Calculations on MoPt2-type WPt2 with DFT (r2SCAN) yield a B_0 of 316 GPa.
With DFT (r2SCAN), we obtain for YGeTe3 [C2/m] a B_0 of 16 GPa.
With DFT (r2SCAN), we obtain for Er2Ni2In [Cmmm] a B_0 of 89 GPa.
Calculations on BaNiGa [C2/m, no. 12] with r²SCAN+rVV10 yield a B_0 of 20 GPa.
With DFT (r2SCAN), we obtain for YAgZn4 [P6/mmm, no. 191] a B_0 of 85 GPa.
With DFT (r2SCAN), we obtain for Mg2GaAsN4 [I-4, no. 82] a B_0 of 158 GPa.
Calculations on W4Tc [I4/m] with DFT (r2SCAN) yield a B_0 of 320 GPa.
Calculations on Mg2OS [I-42d, no. 122] with DFT-PBEsol yield a B_0 of 82 GPa.
Calculations on Sc4Pt3Ga [R-3m, no. 166] with DFT (r2SCAN) yield a B_0 of 130 GPa.
Calculations on Cu2(OH)3Cl (tribasic copper chloride) [P21/m, no. 11] with r²SCAN+rVV10 yield a B_0 of 50 GPa.
With PET-OMat-S (machine-learned potential), we obtain for ScAu3 [Pmmn, no. 59] a B_0 of 119 GPa.
Calculations on La5In [P4/mmm] with DFT (r2SCAN) yield a B_0 of 26 GPa.
Calculations on BaPtIn3 [P4/nmm, no. 129] with DFT (r2SCAN) yield a B_0 of 59 GPa.
Calculations on V3P [P42/n, no. 86] with DFT (r2SCAN) yield a B_0 of 214 GPa.
With r²SCAN+rVV10, we obtain for Sn8Te4Se3S [R-3m] a B_0 of 52 GPa.
Calculations on Fe3Co4Ge [P4/mmm, no. 123] with DFT (r2SCAN) yield a B_0 of 200 GPa.